First-principles data

When SnGeO<sub>4</sub> (space group I-4m2) is calculated with CHGNet 0.3.0 (machine-learned potential), the unit cell volume is 151.9 Å³ and the number of formula units Z is 2. When caesium peroxide (space group Cmce) is calculated with PET-MAD-S 1.6 (machine-learned potential), the unit cell volume is 419.3 Å³ and the number of atoms in the cell is 16. We ran r2SCAN+D4 on P2S2BrCl (space group Pmn21) and found that its unit cell volume is 339.8 Å³, its number of formula units Z is 2 and its volume per atom is 28.32 Å³. When ScRh3In2 (space group P-3m1) is calculated with DFT (r2SCAN), the unit cell volume is 98.28 Å³, the number of formula units Z is 1 and the volume per atom is 16.38 Å³. We ran MACE-MPA-0 (machine-learned potential) on CaPbZr2O6 (space group Pmm2) and found that its unit cell volume (10 atoms) is 150.5 Å³. We ran DFT (r2SCAN) on Na3LiMg4Al2(PO4)6 (space group C2) and found that its unit cell volume is 1562 Å³ and its number of formula units Z is 4. We ran DFT (r2SCAN) on aluminum trihydride (space group Fd-3m) and found that its unit cell volume (64 atoms) is 729.6 Å³. We ran DFT (r2SCAN) on HoLiTe<sub>2</sub> (space group I4<sub>1</sub>/amd) and found that its unit cell volume is 458.4 Å³, its number of formula units Z is 4 and its volume per atom is 28.65 Å³. When Mn<sub>3</sub>Sr<sub>8</sub>N<sub>8</sub> (space group C2/m) is calculated with DFT (r2SCAN), the unit cell volume is 728.5 Å³ and the number of atoms in the cell is 38. When MgCaS<sub>2</sub> (space group Cmcm) is calculated with DFT (PBEsol), the unit cell volume is 348.3 Å³ and the number of atoms in the cell is 16. When Eu<sub>2</sub>O<sub>2</sub>Se (space group P-3m1) is calculated with hybrid DFT (HSE06), the unit cell volume (5 atoms) is 91.21 Å³. When cubic strontium tin oxide (space group Pm-3m) is calculated with PET-MAD-S 1.6 (machine-learned potential), the unit cell volume is 66.99 Å³, the number of atoms in the cell is 5 and the volume per atom is 13.40 Å³. When L12 Zn<sub>3</sub>Mn is calculated with DFT (PBE) (remark: not the ground state), the unit cell volume (4 atoms) is 55.84 Å³ and the volume per atom is 13.96 Å³. When GaCu<sub>7</sub> (space group Fm-3m) is calculated with hybrid DFT (HSE06), the unit cell volume (Z = 4) is 393.2 Å³. We ran PET-MAD-S 1.6 (machine-learned potential) on AuPt<sub>3</sub>As<sub>8</sub> (space group R-3) and found that its unit cell volume (hexagonal axes, Z = 3) is 673.8 Å³ and its volume per atom is 18.72 Å³. We ran PET-OMat-S+D3(BJ) (machine-learned potential) on Ga<sub>2</sub>CuAgSe<sub>2</sub>Te<sub>2</sub> (space group C2) and found that its unit cell volume (16 atoms) is 412.8 Å³.